Simulation summary

Y2Pd3P in Fmmm | r2SCAN meta-GGA | energy above hull: 183 meV/atom | cohesive energy: 5.02 eV/atom | states at Fermi level: 0.28 per eV per atom | unenhanced Sommerfeld coefficient: 3.96 mJ/(mol K²) | density: 7.45 g/cm³
Y4Bi2PSe in P2/m | r2SCAN+rVV10 | energy above hull: 67 meV/atom | cohesive energy: 5.13 eV/atom | states at Fermi level: 0.27 per eV per atom | unenhanced Sommerfeld coefficient: 5.12 mJ/(mol K²) | density: 6.81 g/cm³ | formation energy with spin-orbit coupling: -1.530 eV/atom
Pd7As2Te in I4/mmm | r2SCAN meta-GGA | energy above hull: 55 meV/atom | cohesive energy: 3.99 eV/atom | states at Fermi level: 0.47 per eV per atom | unenhanced Sommerfeld coefficient: 11.2 mJ/(mol K²) | density: 10.1 g/cm³ | formation energy with spin-orbit coupling: -0.315 eV/atom
BaPd4Ge4 in I4/m | r2SCAN meta-GGA | energy above hull: 85 meV/atom | cohesive energy: 4.27 eV/atom | states at Fermi level: 0.31 per eV per atom | unenhanced Sommerfeld coefficient: 6.48 mJ/(mol K²) | density: 7.87 g/cm³
WCoP8 in P-31c | r2SCAN meta-GGA | energy above hull: 52 meV/atom | cohesive energy: 4.28 eV/atom | states at Fermi level: 0.35 per eV per atom | unenhanced Sommerfeld coefficient: 8.2 mJ/(mol K²) | density: 5.62 g/cm³ | formation energy with spin-orbit coupling: -0.293 eV/atom
Ba2RuZnN in P4/mmm | r2SCAN+rVV10 | energy above hull: 91 meV/atom | cohesive energy: 3.87 eV/atom | states at Fermi level: 0.51 per eV per atom | unenhanced Sommerfeld coefficient: 6.00 mJ/(mol K²) | density: 6.10 g/cm³
BaPdSn2 in Cmcm | r2SCAN meta-GGA | energy above hull: 0.0 meV/atom | cohesive energy: 3.91 eV/atom | states at Fermi level: 0.51 per eV per atom | unenhanced Sommerfeld coefficient: 4.84 mJ/(mol K²) | density: 7.11 g/cm³ | formation energy with spin-orbit coupling: -0.749 eV/atom
Ta4Mo3 in C2/m | r2SCAN meta-GGA | energy above hull: 2 meV/atom | cohesive energy: 7.14 eV/atom | states at Fermi level: 0.64 per eV per atom | unenhanced Sommerfeld coefficient: 10.50 mJ/(mol K²) | density: 14.24 g/cm³ | formation energy with spin-orbit coupling: -0.187 eV/atom